DFT results

Within r²SCAN, Fe2NiPd (No. 123) is found to have an elastic stiffness C11 of 227 GPa, an elastic stiffness C12 of 169 GPa, an elastic stiffness C13 of 144 GPa, an elastic stiffness C33 of 288 GPa, an elastic stiffness C44 of 103 GPa and an elastic stiffness C66 of 128 GPa.

Within r2SCAN+U, Co2Fe3P6TeO24 (P1) is found to have an elastic stiffness C24 of -7.7 GPa, an elastic stiffness C25 of -3.3 GPa, an elastic stiffness C26 of -17.3 GPa, an elastic stiffness C34 of -8.9 GPa, an elastic stiffness C35 of -14.4 GPa and an elastic stiffness C36 of -8.6 GPa.

MgPd4Au3 (No. 139) was studied in r²SCAN, where its elastic stiffness C11 equals 192 GPa, its elastic stiffness C12 equals 123 GPa, its elastic stiffness C13 equals 143 GPa, its elastic stiffness C33 equals 191 GPa, its elastic stiffness C44 equals 75.6 GPa and its elastic stiffness C66 equals 51.2 GPa.

Within r²SCAN, Pd7SbTe2 (No. 139) is found to have an elastic stiffness C11 of 155 GPa, an elastic stiffness C12 of 95.0 GPa, an elastic stiffness C13 of 123 GPa, an elastic stiffness C33 of 141 GPa, an elastic stiffness C44 of 48.4 GPa and an elastic stiffness C66 of 10.0 GPa.

ordered MgGa0.5Al1.5 (No. 166) was studied in r²SCAN, where its elastic stiffness C11 equals 111 GPa, its elastic stiffness C12 equals 47.6 GPa, its elastic stiffness C13 equals 46.2 GPa, its elastic stiffness C33 equals 110 GPa, its elastic stiffness C44 equals 27.8 GPa and its elastic stiffness C14 equals 3.8 GPa.

ZnNiGe2O6 (No. 15) was studied in r2SCAN+U, where its elastic stiffness C44 equals 76.0 GPa, its elastic stiffness C55 equals 52.9 GPa, its elastic stiffness C66 equals 52.7 GPa, its elastic stiffness C15 equals 38.0 GPa, its elastic stiffness C25 equals 31.4 GPa and its elastic stiffness C35 equals 16.1 GPa.

Within r²SCAN, lithium triniobate (No. 63) (remark: elastically unstable) is found to have an elastic stiffness C11 of 225 GPa, an elastic stiffness C12 of 54.0 GPa, an elastic stiffness C13 of 60.9 GPa, an elastic stiffness C22 of 143 GPa, an elastic stiffness C23 of 89.3 GPa and an elastic stiffness C33 of 170 GPa.

Within r2SCAN+U, FeAuO3 (No. 12) is found to have an elastic stiffness C46 of 14.2 GPa.